First-principles data

| crystal | space group | theory | remark | M_tot [μB per formula unit] |
|---|---|---|---|---|
| Fe7Co5Ni2 | P2/m, no. 10 | GGA-PBEsol | another spin order may be lower | 28.75 |
| Ba5CdC12O12N12 | R-3, no. 148 | r2SCAN+rVV10 | - | 0.00 |
| PrO(NO3) | P-62c, no. 190 | r2SCAN meta-GGA | 4f moments left out | 0.00 |
| LuTiAl2O6 | P4/mmm, no. 123 | GGA-PBEsol | another spin order may be lower | 1.0 |
| Hg2CdTe2Se | Imm2, no. 44 | r2SCANh | - | 0.00 |
| Mo2In8Ga | P4/mmm, no. 123 | r2SCAN meta-GGA | - | 0.06 |
| MnPd2PtO6 | Cmmm, no. 65 | LDA+U | another spin order may be lower | 4.74 |
| SnSb2Te4 | R-3m, no. 166 | r2SCAN+rVV10 | - | 0.00 |
| VCr | Fd-3m, no. 227 | r2SCAN meta-GGA | the magnetic order is undecided | 0.00 |
| CaMn2Ge2 | Fmmm, no. 69 | GGA-PBEsol | another spin order may be lower | 4.12 |
| Na5Ag3F8 | R-3m | r2SCAN meta-GGA | - | 0.00 |
| Rb3CrH6 | Fm-3m, no. 225 | HSE06 hybrid DFT | other calculations of this phase find no net moment | 3.0 |
| NpAl2 | Fd-3m, no. 227 | r2SCAN meta-GGA | - | 0.00 |
| Ni2V2O7 | Fdd2 | r2SCAN+U | - | 0.00 |
| palladium monocarbide | P-1, no. 2 | r2SCAN+rVV10 | the magnetic order is undecided | 0.1 |
| In2CrMnO6 | P21/c, no. 14 | r2SCAN meta-GGA | another spin order may be lower | 7.0 |
| Tc3AlC | Pm-3m, no. 221 | r2SCAN meta-GGA | - | 0.00 |
| Fe5Ir | C2/m, no. 12 | optB86b-vdW | another spin order may be lower | 13.28 |
| SnV2O6 | P321, no. 150 | r2SCAN meta-GGA | - | 2.00 |
| Y2TiNbSi2 | P-4m2, no. 115 | optB88-vdW | - | 0.00 |
| TaCoSi2 | P4/nmm, no. 129 | r2SCAN meta-GGA | - | 0.00 |
| Y2Mn3RuGe4 | P-4m2, no. 115 | r2SCAN meta-GGA | - | 3.11 |
| SrLuFe2O5 | P4/mmm, no. 123 | N12 | another spin order may be lower | 5.85 |
| Ba5Ti3O10(O2) | P4/nmm | r2SCAN+rVV10 | - | 0.00 |
| MnNbSbO6 | Cmmm, no. 65 | r2SCAN+U | - | 0.00 |
| dititanium trioxide | Immm, no. 71 | r2SCAN meta-GGA | - | 0.00 |
| Bi2RuFeO6 | Cm, no. 8 | HSEsol | another spin order may be lower | 6.0 |
| A15 Ti3Ir | - | revTPSS | - | 0.00 |
| YTh3C2As2 | R-3m, no. 166 | GGA-PBEsol | - | 0.00 |
| Co13Fe3 | Amm2, no. 38 | r2SCAN meta-GGA | another spin order may be lower | 31.18 |
| ScNb3Ru4 | R-3m | r2SCAN meta-GGA | - | 0.45 |
| Co5Ir | P4/mmm, no. 123 | r2SCAN meta-GGA | another spin order may be lower | 10.03 |